DFT results

According to r²SCAN+rVV10, Rb2TaBr6 (space group I4/mmm, tetragonal) has a magnetic moment per formula unit of 0.00 μB.
According to r2SCAN meta-GGA, SrVO3 (space group P6_3/mmc, hexagonal) (remark: the magnetic order is undecided) has a magnetic moment of 0.00 μB/formula unit.